Calculated properties

[HSE06] La6MoO12 in R-3, molybdenum antisite on the lanthanum site (remark: further charges may be stable): (3+/2+) charge transition level above the VBM = 2.72 eV, (3+/2+) charge transition level below the CBM = 1.00 eV, (2+/+) charge transition level above the VBM = 3.10 eV, (2+/+) charge transition level below the CBM = 0.63 eV
[r²SCAN] rhombohedral holmium oxyfluoride: CBM effective mass = 1.30 m0
[r²SCAN with HSE06 band edges] Ge3Si13 in P1, C on Ge's site, site 1a at 0 0 0, in the growth that favours it most: defect formation energy E^f for a mid-gap Fermi level = 2.16 eV
[r²SCAN+U] MnAlSiO5 in Pnnm: electron DOS mass mde = 8.6 m0, effective DOS Nc (T = 300 K) = 6.3e+20 cm^-3, energy separation to the next conduction band of the same spin = 0.00 eV, hole effective mass mh* = 2.5 m0, m*_DOS,h = 2.9 m0, VB effective density of states at 300 K = 1.2e+20 cm^-3
[r²SCAN+U] NiSeO2 in P1: distance to the convex hull = 266 meV/atom, volumetric mass density = 4.78 g/cm³
[r²SCAN with HSE06 band edges] lithium peroxide in C2/m, oxygen vacancy: number of unpaired electrons in the 0 charge state = 0.00, number of unpaired electrons in the -1 charge state = 1, number of unpaired electrons in the -2 charge state = 0.00
[r²SCAN] AmI2·2H2O in C2/c: electron effective mass me* at 5° from the (001) normal = 0.31 m0, conduction-band effective mass normal to that direction = 0.27 m0
[r²SCAN+SOC] Zr3S5Te in P3m1, -1.5% uniaxial strain along [11-20]: D(E) averaged from about 0.2 eV below to about 0.2 eV above EF = 0.194 states/eV per atom
[r²SCAN shifted to the HSE06 gap] K2LaNpO6 in Fm-3m: E_onset (direct absorption, α = 10/μm) = 4.37 eV, α_dir(589 nm) = 0.00 per μm, ideal solar cell efficiency for a 0.5 μm thick absorber with direct absorption only = 0.1 %
[r²SCAN] Ag3AsSe4 in Pmn21: volumetric mass density = 5.86 g/cm³, energy relative to competing phases = 24 meV/atom, atomisation energy per atom = 2.81 eV/atom
[r²SCAN] Ta in Im-3m: temperature coefficient of resistivity at 300 K = 0.35 % per K, electrical resistivity at 77 K = 2.7 μΩ cm, 8 nm wire resistivity at 300 K along the best of three axes = 20 μΩ cm, current-weighted electron mean free path at 300 K = 3.4 nm, transport relaxation time τtr (Drude model, 300 K) = 4.4 fs, κel at 300 K from the Wiedemann–Franz relation = 51 W/m·K
[r²SCAN] La3DyO6 in R-3: electron DOS mass mde = 0.60 m0, effective DOS Nc (T = 300 K) = 1.2e+19 cm^-3, energy of the next conduction band above the lowest one = 0.56 eV, hole effective mass mh* = 7.6 m0, m*_DOS,h = 16 m0, VB effective density of states at 300 K = 1.5e+21 cm^-3
[r²SCAN] YbMnSb2 in P4/nmm: real part of the dielectric function at 633 nm = 2.1, imaginary permittivity ε″ at 633 nm = 12
[r²SCAN] CsMn(CN)3 in Fm-3m, at 600 K: phonon frequency below which 50% of the heat is carried = 117 1/cm
[r²SCAN+rVV10] cubic sodium chloride (100) on tetragonal AgIn5Se8(001): work per unit area to separate the interface into two free surfaces = 0.329 J m-2, minimum interfacial distance = 2.90 Å, interfacial dipole energy = -0.446 eV
[r²SCAN shifted to the HSE06 gap] BiAl2BO6 in C2/c: E_onset (direct absorption, α = 1/μm) = 5.10 eV, calculated offset of the absorption onset above the band gap = 0.43 eV, E_onset (direct absorption, α = 10/μm) = 5.30 eV, α_dir(589 nm) = 0.00 per μm, ideal solar cell efficiency for a 0.5 μm thick absorber with direct absorption only = 0.0 %
[r²SCAN] BaLaMg2 in P4/mmm: bulk elastic modulus = 23 GPa
[r²SCAN with hybrid band edges] gallium nitride/a-CaZrO3 interface (remark: a learned potential made the glass): valence band discontinuity ΔEv (positive if higher in GaN) = 1.03 eV
[PET-OMat-S+D3(BJ) (machine-learned potential)] C2H12Ga2N2 in P21/c, at 8 GPa: cell volume per atom = 7 Å^3/atom
[r²SCAN+rVV10] orthorhombic Hf3AlN(001) on orthorhombic lanthanum yttrium oxide (100) (remark: this method failed a lab check: work of separation): work per unit area to separate the interface into two free surfaces = 2.05 J m-2
[r²SCAN+rVV10] Y4SnTeSe2 in P2/m (remark: metallic, and in good metals electrons carry most of the heat): Pugh ratio (K/G) = 1.68, longitudinal speed of sound = 4.63 km/s, vt = 2.67 km/s, average sound velocity = 2.96 km/s, Debye temperature TD = 295 K, κph,min = 0.62 W/m·K
[r²SCAN] Ca3Ga2P4 in C2/c: calculated bandgap = 1.3 eV
[HSE06] InAl2As2P in P3m1: calculated minimum direct energy gap = 1.711 eV
[r²SCAN] Y2TiIr4Si3 in P-4m2: mean imaginary part of the interband dielectric function from 800 to 2500 nm = 26